cubic Ga2V3N (space group P4132) by r2SCAN+rVV10 → unit cell volume (24 atoms) 279.8 Å³, volume per atom 11.66 Å³
tetragonal PdTaTiHf (space group P4mm) by r²SCAN → cell volume 70.56 Å³, number of atoms in the cell 4
triclinic Be2(BO3)F·H2O (space group P1) by r²SCAN → conventional cell volume (Z = 1) 94.50 Å³, volume per atom 9.450 Å³
monoclinic CdGe2Sn3Se6 (space group C2/m) by PET-OMAD-S (machine-learned potential) → volume of the conventional unit cell (Z = 2) 576.7 Å³, volume per atom 24.03 Å³
tetragonal GaAuSe2 (space group I-42m) by SevenNet-l3i5 (machine-learned potential) → volume of the unit cell (16 atoms) 445.7 Å³
orthorhombic Al2GaCuIr2Ti3 (space group Amm2) by r2SCAN+D3(BJ)-ATM → unit cell volume (18 atoms) 264.0 Å³
antiperovskite SnLa3N by SevenNet-l3i5 (machine-learned potential) → volume of the conventional unit cell 133.8 Å³, number of formula units Z 1
cubic AlN (space group F-43m) by LDA → cell volume V (8 atoms) 82.23 Å³, volume per atom 10.28 Å³